| compound | space group | system | expt. | method | remark | result |
|---|---|---|---|---|---|---|
| K2NiF4-type CrSr<sub>2</sub>O<sub>4</sub> | - | - | - | r2SCAN | - | compression modulus 143 GPa |
| YRu3P4 | P21/c | no spin | - | r2SCAN+rVV10 | - | theoretical density 7.06 g/cc; cohesive energy 5.73 eV atom⁻¹; density of states at the Fermi level 0.296 per eV per atom |
| CaPd6Bi2 | P-3m1 | - | - | r2SCAN | - | electron occupation of the 4d subshell per palladium atom 9.4; normalized first moment of the occupied Pd 4d projected density of states about E<sub>F</sub> -2.67 eV; electron occupation of the 6s subshell per bismuth atom 1.7; normalized first moment of the occupied Bi 6s projected density of states about E<sub>F</sub> -11.51 eV; electron occupation of the 6p subshell per bismuth atom 3.4; normalized first moment of the occupied Bi 6p projected density of states about E<sub>F</sub> -3.81 eV |
| Ca<sub>4</sub>SiBr<sub>4</sub> | C2/m | - | - | r2SCAN+rVV10 | - | density-of-states mass of conduction electrons 0.82 m_0; effective density of states in the conduction band at 300 K 1.9e+19 cm^-3; energy separation to the next conduction band 0.71 eV; effective mass of holes 0.78 m_0; density-of-states mass m<sub>d</sub>* for holes 2.0 m_0; effective density of states at the valence band edge at 300 K 7.3e+19 cm^-3 |
| Ba<sub>2</sub>PdAs<sub>2</sub>O<sub>8</sub> | C2/m | at 600 K | - | r2SCAN | - | median mean free path of heat-carrying phonons 9.5 nm; thermal-conductivity-weighted median phonon group velocity 2.2 km/s; median lifetime of heat-carrying phonons 4.1 ps |
| chalcopyrite zinc silicon arsenide | I-42d | electron transport | - | PBEsol on HSE06 bands with spin–orbit coupling | The power factor isn't converged with the carriers' mesh of wavevectors | multivalley density of states effective mass (300 K) 0.54 m_0; effective DOS N<sub>eff</sub> (T = 300 K) 1.0 ×10¹⁹ per cm³; modelled thermopower at 300 K for a carrier density of 1 × 10¹⁸ cm⁻³ -390 μV/K; modeled (S²σ)_max at 300 K 33 μW/(cm K²); ε<sub>inf</sub> 10.9; ε<sub>s</sub> 12.5 |
| Pb<sub>3</sub>S<sub>2</sub>I<sub>2</sub> | C2/m | - | - | optB86b-vdW | - | V/N 34.3 A^3/atom |
| Ba2Zn | I4/mmm | - | - | r2SCAN+rVV10 | - | reflectivity (450 nm) 42 %; reflectivity (550 nm) 51 %; reflectivity (633 nm) 60 %; reflectivity (650 nm) 61 % |
| Mg7In2 | P-31m | - | - | r2SCAN | - | elastic shear modulus 19.5 GPa; Young's modulus E 50.7 GPa; Poisson's ratio σ 0.30; theoretical density 3.23 g/cc; B 42.5 GPa; elastic anisotropy index Aᵁ 0.35 |
| C<sub>10</sub>H<sub>15</sub>Br<sub>2</sub>Cl<sub>3</sub>O | P2<sub>1</sub> | - | - | r2SCAN+rVV10 | - | energy above the hull (EAH) 138 meV per atom; cohesive energy 4.15 eV atom⁻¹; theoretical density 1.94 g/cc |
| amorphous Sn73Ga21Zr6 oxide | - | - | - | r2SCAN+rVV10 | a learned potential made the glass | mass per unit volume 6.39 g/cc |
| InGa<sub>2</sub>Ni<sub>6</sub> | C2/m | - | - | HSE06 | doubtful: it includes the strain energy of another functional's geometry | E<sub>form</sub> -0.15 eV atom⁻¹ |
| Zn<sub>3</sub>Be<sub>2</sub>SSe<sub>4</sub> | I-4m2 | - | - | evGW@r2SCAN | - | computed lowest direct band-gap energy E<sub>dir</sub> 3.643 eV |
| orthorhombic vanadium pentoxide | Pmmn | - | refractive index 2.42, electronic permittivity 4 | r2SCAN+rVV10 shifted to the HSE06 gap | - | refractive index in the long-wavelength limit 2.27; ε<sub>inf</sub> 5.13; index of refraction at 589 nm 2.37; long-wavelength refractive-index anisotropy 0.087; birefringence Δn at 589 nm 0.105; Abbe number 16 |
| Zr7O11N2 | P1 | - | - | r2SCAN | signs depend on the cell's orientation | frequency-doubling coefficient d<sub>11</sub> -0.61 pm/V; frequency-doubling coefficient d<sub>22</sub> 0.54 pm/V; frequency-doubling coefficient d<sub>23</sub> -0.17 pm/V; frequency-doubling coefficient d<sub>16</sub> 0.03 pm/V |
| IrSc<sub>2</sub>Si<sub>2</sub> | P4/mbm | - | - | r2SCAN | - | principal component of the electric field gradient at the scandium site -0.84 ×10²¹ V/m²; EFG asymmetry parameter η at the Sc site 0.88; Sc quadrupolar coupling constant C<sub>Q</sub> (absolute value) 4.44 MHz; highest NQR transition frequency for Sc 0.873 MHz |
| BaSrAsI | R3m | - | - | r2SCAN+SOC | - | E<sub>form</sub> -1.79 eV atom⁻¹ |
| ordered Hf<sub>0.75</sub>Zr<sub>0.25</sub>P | P3m1 | - | - | PET-OMAD-S (machine-learned potential) | - | lowest q = 0 optical phonon frequency ν<sub>opt</sub> (minus sign if imaginary) 84.09 cm-1 |
| cadmium germanium nitride (CdGeN<sub>2</sub>) | I-42d | Al<sub>Ge</sub>, in equilibrium with the phases into which the crystal would decompose | - | r2SCAN with HSE06 band edges | further charges may be stable | defect formation enthalpy with the Fermi energy at midgap 1.80 eV |
| MgBa<sub>2</sub>As<sub>2</sub> | Cmc2<sub>1</sub> | Va<sub>Mg</sub> | - | r2SCAN+rVV10 with HSE06 band edges | - | double acceptor level (-1/-2) above E<sub>v</sub> 0.25 eV; double acceptor level (-1/-2) below E<sub>c</sub> 1.21 eV |
| amorphous Al<sub>0.9</sub>Si<sub>0.1</sub>O<sub>1.33</sub>N<sub>0.15</sub> on top of 4H-SiC | - | - | - | dielectric-dependent PBE0 | a learned potential made the glass | computed dielectric film band gap (E<sub>g</sub>) 6.582 eV |
| InScCO | R-3m | - | - | r2SCAN | - | E<sub>form</sub> -1.29 eV atom⁻¹ |
| Al<sub>2</sub>CoTi<sub>2</sub> | R3m | - | - | EV93 | - | density of states within about 0.2 eV of the Fermi energy 0.871 states/eV per atom; DOS spin polarization near E<sub>F</sub> -7.55 %; maximum atom-resolved spin moment 0.666 μ_B |
| LaAuZn2 | F-43m | - | - | r2SCAN | - | bare Drude plasma energy 4.22 eV; lowest-energy plasmon 12.88 eV; LSPR quality factor −ε′/ε″ (λ = 633 nm) 1.1; solar absorptivity of the opaque material 32 %; visible transmittance T<sub>vis</sub> at a film thickness of 10 nm 38 %; mean interband ε″ (800–2500 nm) 57 |
| Ge<sub>2</sub>Se<sub>3</sub> | Pnma | on the lattice of Ge2S3 | unstrained Ge2Se3 (amorphous): optical gap 1.8 eV | HSE06 | - | computed energy gap 0.00 eV |
| quaternary Heusler CoFeCrGe | F-43m | - | - | LDA | - | density of states within about 0.2 eV of the Fermi energy 0.780 states/eV per atom; mean magnitude of the group velocity on the Fermi surface 1.354 10⁵ m/s; DOS spin polarization near E<sub>F</sub> 97.22 %; G<sub>VRH</sub> 64.47 GPa; VRH Young's modulus 178.8 GPa; elastic tensor component C<sub>11</sub> 287.4 GPa |
| ordered Hf<sub>0.25</sub>Zr<sub>0.75</sub>SSe | P3 | - | - | HSE06+D3(BJ) | - | computed largest energy gap near the Fermi level 1.297 eV; computed HOMO-LUMO energy gap ΔE<sub>HL</sub> 1.297 eV |
| PtNiGeO<sub>5</sub> | P-1 | - | - | r2SCAN+U | - | maximum local magnetic moment 1.68 μ_B; magnetisation μ<sub>0M</sub> 0.00 T; E(lowest non-FM order) − E(FM) -3 meV per magnetic atom |
| CdBeGe<sub>2</sub>P<sub>4</sub> | I-4 | - | - | phonons at Γ and the response to a field (r2SCAN+rVV10) | - | ε<sub>static</sub> as supplied to AMSET 12.1; effective energy of the polar optical phonons 45 meV |
| BiSb<sub>2</sub>Te<sub>3</sub> | P-3m1 | - | - | r2SCAN+D4 | - | compression modulus 30 GPa |
| MoTi<sub>2</sub> | Cmcm | - | - | PBEsol | - | V/N 15.9 A^3/atom |
| SnNbZr | I4/mmm | - | - | r2SCAN | metallic, and in good metals electrons carry most of the heat | ratio of bulk to shear moduli (K/G) 2.81; longitudinal elastic wave velocity (v<sub>l</sub>) 4.94 km/s; transverse wave speed c<sub>T</sub> 2.43 km/s; mean sound velocity v<sub>m</sub> 2.73 km/s; Debye temperature θ<sub>D</sub> 293 K; κ<sub>min</sub> 0.71 W/(m K) |